DFT results

We ran r2SCAN+U on Tl2MnF4 (I4/mmm, tetragonal) and found that its net magnetic moment μ is 0.00 Bohr magnetons per atom.

When BiTeS (C2/m, monoclinic) is calculated with HSE06, the calculated direct gap Eg^dir is 0.90 eV and the calculated Eg^SOC is 0.00 eV.